DFT results

ScMgGa2 (space group Cmcm); DFT (r2SCAN); density of states at the Fermi energy 0.41 per eV per atom
LaIrGe (space group P6_3/mmc); DFT (r2SCAN); density of states at the Fermi energy 0.72 per eV per atom